Task: estimate the HSE06 result for PdPtSe4 (space group C2/m).
Answer: calculated energy gap 0.00 eV

Task: estimate the HSE06 result for SnPdTe3 (space group C2/m, #12).
Answer: calculated energy gap 0.70 eV

Task: estimate the PBEsol+DMFT result for TiRu (space group R-3m, #166).
Answer: calculated energy gap 0.00 eV
In the lab, TiRu (B2, Pm-3m) shows a band gap of 0 eV (a metal, no gap).

Q: What does HSE06 give for Y2Te3 (space group R-3)?
A: The calculated energy gap is 1.60 eV.